{"formula": "Sn2Pt2NbSc", "sg": "Pmn21, orthorhombic", "xc": "r²SCAN", "gap slope with pressure [meV/GPa]": 0.8, "calculated gap slope with log volume [eV]": -0.11, "calculated least direct gap slope with log volume [eV]": -0.72, "hydrostatic bulk modulus [GPa]": 144}
{"formula": "Er4Na5Si4O16F", "sg": "I-4, tetragonal", "xc": "r²SCAN", "remark": "4f levels left out", "gap slope with pressure [meV/GPa]": 59.4, "calculated gap slope with log volume [eV]": -7.33, "calculated least direct gap slope with log volume [eV]": -7.67, "hydrostatic bulk modulus [GPa]": 123}
{"formula": "ZrSeS", "sg": "P3m1, trigonal", "xc": "r2SCAN+rVV10", "gap slope with pressure [meV/GPa]": -75.4, "calculated gap slope with log volume [eV]": 2.19, "hydrostatic bulk modulus [GPa]": 29.0}
{"formula": "RbCsSe5", "sg": "Cm, monoclinic", "xc": "r2SCAN+rVV10", "gap slope with pressure [meV/GPa]": -28.9, "calculated gap slope with log volume [eV]": 0.55, "calculated least direct gap slope with log volume [eV]": -0.46, "hydrostatic bulk modulus [GPa]": 18.9}
{"formula": "TbKCs2Cl6", "sg": "Fm-3m, cubic", "xc": "r2SCAN+rVV10", "remark": "4f levels left out", "gap slope with pressure [meV/GPa]": -2.7, "calculated gap slope with log volume [eV]": 0.06, "calculated least direct gap slope with log volume [eV]": 0.06, "hydrostatic bulk modulus [GPa]": 21.1}
{"formula": "Ba3P14", "sg": "P21/c, monoclinic", "xc": "r²SCAN", "gap slope with pressure [meV/GPa]": -68.8, "calculated gap slope with log volume [eV]": 1.53, "calculated least direct gap slope with log volume [eV]": 1.92, "hydrostatic bulk modulus [GPa]": 22.3}
{"formula": "RuMgBiO6", "sg": "P-31c, trigonal", "xc": "r²SCAN", "gap slope with pressure [meV/GPa]": -7.9, "calculated gap slope with log volume [eV]": 0.88, "calculated least direct gap slope with log volume [eV]": 1.33, "log moment slope with log volume": 0.25, "hydrostatic bulk modulus [GPa]": 111}
{"formula": "C12H8CoN2O6", "sg": "C2/c, monoclinic", "xc": "r2SCAN+rVV10", "gap slope with pressure [meV/GPa]": 23.0, "calculated gap slope with log volume [eV]": -0.50, "calculated least direct gap slope with log volume [eV]": -0.51, "log moment slope with log volume": -0.08, "hydrostatic bulk modulus [GPa]": 21.8}